{"compound": "trigonal YInN2", "space_group": "P3m1, No. 156", "method": "MACE-MPA-0 (machine-learned potential)", "lowest optical phonon at the zone centre (negative if imaginary) [cm⁻¹]": 108.7}
{"compound": "antifluorite Mg2Sn", "system": "at 1 GPa", "method": "r2SCAN", "lowest optical phonon at the zone centre (negative if imaginary) [cm⁻¹]": 200.8}
{"compound": "cubic MgO", "space_group": "Fm-3m, No. 225", "system": "(001) plane strained biaxially by -1.2%", "method": "PBEsol", "lowest optical phonon at the zone centre (negative if imaginary) [cm⁻¹]": 356.1}
{"compound": "rhombohedral GeC", "space_group": "R-3m, No. 166", "system": "uniaxial [1-100] strain of +1%", "method": "PBEsol", "lowest optical phonon at the zone centre (negative if imaginary) [cm⁻¹]": 128.7, "mean lattice thermal conductivity at 300 K [W/(m K)]": 132.3, "lattice thermal conductivity across the c axis at 300 K [W/(m K)]": 141.4, "lattice thermal conductivity along the c axis at 300 K [W/(m K)]": 114.0, "mean lattice thermal conductivity at 300 K with a single isotope of each element [W/(m K)]": 196.1}
{"compound": "alpha-quartz SiO2", "system": "(0001) plane strained biaxially by +3%", "method": "PBEsol", "lowest optical phonon at the zone centre (negative if imaginary) [cm⁻¹]": 100.3}
{"compound": "rhombohedral NaAsCO", "space_group": "R3m, No. 160", "method": "PBEsol", "lowest optical phonon at the zone centre (negative if imaginary) [cm⁻¹]": 10.68, "mean electronic relative permittivity": 2.587, "long-wavelength refractive index (mean over directions)": 1.608, "birefringence (extraordinary less ordinary index)": 0.152}
{"compound": "cubic Ti3CdC", "space_group": "Pm-3m, No. 221", "method": "PET-OMat-S (machine-learned potential)", "lowest optical phonon at the zone centre (negative if imaginary) [cm⁻¹]": 154.6}
{"compound": "B2 CuZn", "system": "under biaxial strain of +2% in the (111) plane, other dimensions fixed", "method": "r2SCAN", "lowest optical phonon at the zone centre (negative if imaginary) [cm⁻¹]": 184.0}
{"compound": "tetragonal GaAl2P2As", "space_group": "I-4m2, No. 119", "method": "LDA", "lowest optical phonon at the zone centre (negative if imaginary) [cm⁻¹]": 93.62}
{"compound": "L21 ZrPd2Al", "method": "PBEsol", "lowest optical phonon at the zone centre (negative if imaginary) [cm⁻¹]": 70.03}
{"compound": "hexagonal ZrN", "space_group": "P6_3/mmc, No. 194", "system": "(0001) plane strained biaxially by +1.6%", "method": "optB88-vdW", "lowest optical phonon at the zone centre (negative if imaginary) [cm⁻¹]": 161.3}
{"compound": "delta-TiH2", "system": "at 4 GPa", "method": "PBEsol", "lowest optical phonon at the zone centre (negative if imaginary) [cm⁻¹]": 1201}